Calculations on Sc2CoSb in P21/m with r2SCAN yield a Sc 3d orbital occupancy per atom of 1.9, an occupied Sc 3d band center relative to the Fermi level of -1.81 eV, a Co 3d orbital occupancy per atom of 7.9, an occupied Co 3d band center relative to the Fermi level of -1.79 eV, a Sb 5s orbital occupancy per atom of 1.6 and an occupied Sb 5s band center relative to the Fermi level of -10.20 eV.
Calculations on a film of Lu$_3$Si$_5$ on 4H-SiC (000$\bar{1}$) with r²SCAN with HSE06 band edges (remark: this method failed its lab check) yield an n-SBH of 1.88 eV and a p-SBH of 1.25 eV.
With r2SCAN, we obtain for Rb$_2$Hg$_2$TeO$_6$ in C2/m a rubidium electric field gradient (V$_{zz}$) of -9.39 ×10²¹ V/m², a Rb quadrupolar asymmetry parameter η$_Q$ of 0.39, a magnitude of e²qQ/h at the Rb site of 30.3 MHz, a maximum rubidium nuclear quadrupole resonance (NQR) frequency of 15.5 MHz, a tellurium electric field gradient (V$_{zz}$) of 7.06 ×10²¹ V/m² and a Te quadrupolar asymmetry parameter η$_Q$ of 0.39.
Calculations on HfPt$_6$Cu in P4/mmm with r2SCAN yield a Hf-5d N(E$_F$) per eV per Hf atom of 0.33, a Pt-5d N(E$_F$) per eV per Pt atom of 0.91 and a Cu-3d N(E$_F$) per eV per Cu atom of 0.43.
Calculations on CsCuZrSeS$_2$ in Cmcm with HSE06 yield a computed band gap E$_g$ of 1.20 eV.
Calculations on SeS in P1 with r²SCAN+rVV10 yield an elastic constant C$_{11}$ of 18.5 GPa, an elastic constant C$_{12}$ of 8.0 GPa, an elastic constant C$_{13}$ of 17.7 GPa, an elastic constant C$_{22}$ of 16.8 GPa, an elastic constant C$_{23}$ of 16.2 GPa and an elastic constant C$_{33}$ of 102 GPa.
Calculations on Ta$_2$Nb$_2$C$_3$Sb$_2$ in P$\bar{3}$m1 with r2SCAN yield a density ρ of 9.50 g/cm3, a ΔE vs. competing phases of 56 meV/atom, an E$_{coh}$ per atom of 6.81 eV/atom and a density of states at the Fermi level of 0.40 per eV per atom.
With r2SCAN, we obtain for ScCo$_6$As$_4$ in P$\bar{6}$m2 (remark: metallic, and in good metals electrons carry most of the heat) a Pugh's ductility index (B/G) of 1.94, a speed of longitudinal sound waves of 5.79 km s⁻¹, a transverse speed of sound of 3.20 km s⁻¹, a mean sound velocity v$_m$ of 3.56 km s⁻¹, a Debye temperature θ$_D$ of 453 K and a κ$_{min}$ of 1.2 W m⁻¹ K⁻¹.